| formula | space group | method | bulk modulus [GPa] |
|---|---|---|---|
| orthorhombic Mg4Ni2RuO8 (magnesium nickel ruthenium oxide) | #59 | r2SCAN+U | 155 |
| trigonal Ag2FeAlO4 (silver iron aluminum oxide) | #164 | r2SCAN+U | 160 |
| tetragonal CaIr4Ge2 (calcium iridium germanide) | #136 | r2SCAN | 198 |
| tetragonal Hf-Pb compound Hf3Pb2 | #127 | r2SCAN | 111 |
| monoclinic C12H8MnN8 | #4 | r2SCAN+rVV10 | 17 |
| orthorhombic Cu2CdSiSe2Te2 | #42 | PBEsol | 61 |
| monoclinic BaAg2ZrF8 (barium silver zirconium fluoride) | #10 | r2SCAN | 41 |
| tetragonal Sr-Rh-Pd-Sn compound Sr2RhPd3Sn4 | #115 | r2SCAN | 82 |
| trigonal MgMn3SSe3 | #156 | PET-OMat-S (machine-learned potential) | 51 |
| tetragonal Sc-In-Al compound Sc6InAl | #123 | r2SCAN | 66 |
| hexagonal YHSe | #187 | r2SCAN | 87 |
| monoclinic Cu2Al2TeS3 | #5 | r2SCAN | 77 |
| orthorhombic Sc-In-Bi compound Sc5In2Bi2 | #64 | r2SCAN | 68 |
| Hf2AlC | R-3m | HSE06 | 139 |
| MnFe3Co4Ni8 | Pmm2 | MACE-MPA-0 (machine-learned potential) | 187 |
| MnZrO3 | R-3 | r2SCAN+U | 156 |